Within r2SCAN with HSE06 band edges, Zn vacancy in SrZnPF (P4/nmm) (remark: further charges may be stable) is found to have a transition level above valence band (+2/0) of 0.01 eV, a transition level below conduction band (+2/0) of 1.70 eV, a transition level above valence band (0/-2) of 0.26 eV and a transition level below conduction band (0/-2) of 1.45 eV.
Within HSE06, a C–Ga defect pair (C_O–Ga_Al) in alpha-alumina (R-3c) is found to have a net spin moment (charge 0) of 2 μB.